Q: What does MACE-MPA-0 (machine-learned potential) give for Ru₃Rh [Pm3̄m, cubic]?
A: The atomic volume is 14.0 Å³/atom.